DFT results

At the PET-OMat-S (machine-learned potential) level, Hf₃Ni₂Si₃Ge (space group No. 8) shows a unit cell volume of 276.5 Å³, a number of formula units Z of 2 and a volume per atom of 15.36 Å³. At the r²SCAN level, Li2AgF4 (space group I4/mmm) shows a unit-cell volume of 239.1 Å³ and a number of atoms in the cell of 14. According to PET-MAD-S 1.6 (machine-learned potential), IrSn2 (space group Fm-3m) has a unit-cell volume (Z = 4) of 258.8 Å³. According to GGA-PBEsol, body-centered cubic Sr has a volume of the conventional unit cell of 102.0 Å³ and a number of atoms in the cell of 2. At the r²SCAN level, Rb₂AuCl (space group No. 63) shows a cell volume (16 atoms) of 586.0 Å³. According to HSEsol, Rh₂PtAl₃ (space group No. 123) has a unit cell volume (Z = 1) of 79.70 Å³. According to r²SCAN, Pb₃TeO₆ (space group No. 12) has a conventional cell volume (Z = 2) of 313.2 Å³. At the GGA-PBE level, K₃BiO₄ (space group No. 13) shows a unit cell volume of 289.9 Å³ and a number of formula units Z of 2. At the r2SCAN+U level, Er₈Mn₇O₂₄ (space group No. 2) shows a unit cell volume of 428.6 Å³ and a number of formula units Z of 1. At the r2SCAN+D3(BJ) level, Ca₂Mg₂Au₄AlGa (space group No. 21) shows a cell volume of 413.9 Å³ and a number of formula units Z of 2. According to r²SCAN, LiGaTeS (space group No. 33) has a cell volume V (16 atoms) of 398.4 Å³. At the r2SCAN+U level, U₃O₈ (space group No. 65) shows a conventional cell volume of 337.9 Å³ and a number of atoms in the cell of 22. According to r2SCAN+rVV10, Zr₃C (space group No. 71) has a cell volume V (8 atoms) of 153.3 Å³. At the r²SCAN level, Sr₇Ti₉P₄O₁₆ (space group No. 38) shows a cell volume (72 atoms) of 1014 Å³. At the GGA-PBEsol level, RuPt₃ (space group No. 123) shows a unit cell volume of 58.32 Å³, a number of formula units Z of 1 and a volume per atom of 14.58 Å³. At the HSE level, Zn₄SiGe₃O₁₂ (space group No. 146) shows a unit cell volume (hexagonal axes) of 551.2 Å³ and a number of atoms in the cell of 60.